DFT results

MnCoN2 in I-42d | PBEsol+DMFT | electronic specific heat coefficient: 12.720 mJ/(mol K²)